First-principles data

r2SCAN meta-GGA run on Sc3PtN (Pm-3m) finished: ħω_p (intraband, unscreened) = 3.55 eV, energy of the lowest-lying plasmon = 12.33 eV, absorptance averaged over the solar spectrum in the opaque limit = 54 %, light transmittance τv of a 10 nm layer = 39 %, mean interband ε″ (800–2500 nm) = 22
DFT (PBEsol) run on niobium gallium carbide (R-3m) finished: E_form = -0.55 eV/atom
r2SCAN meta-GGA run on HfVAl6 (P4/mmm) finished: bulk modulus B = 121 GPa
r2SCAN meta-GGA run on GaCrIr2 (I4/mmm) finished: mean Bader charge on iridium atoms = -0.91 e, mean Bader charge on chromium atoms = 1.10 e, mean Bader charge on gallium atoms = 0.73 e
r2SCAN meta-GGA run on PdCuZn2 (P4/mmm) finished: volume = 13.3 Å³/atom
r2SCAN meta-GGA run on In2MnHf6 (P-62m) (remark: metallic, and in good metals electrons carry most of the heat) finished: B/G ratio = 1.88, longitudinal wave speed cL = 3.89 km/s, transverse sound velocity = 2.17 km/s, average sound velocity = 2.42 km/s, characteristic Debye temperature Θ = 260 K, glass limit of κ_lat = 0.60 W/mK
r2SCAN meta-GGA run on FeCm4OS6 (P63mc) finished: average atomic basin volume of iron from Bader analysis = 11.3 Å³, ⟨V_Bader⟩(Cm) = 18.5 Å³, average atomic basin volume of oxygen from Bader analysis = 12.2 Å³, average atomic basin volume of sulfur from Bader analysis = 24.5 Å³
r2SCAN+U run on Pu3RbO9 (P-1) finished: mean Bader charge on rubidium atoms = 0.93 e, mean Bader charge on plutonium atoms = 2.70 e, mean Bader charge on oxygen atoms = -1.00 e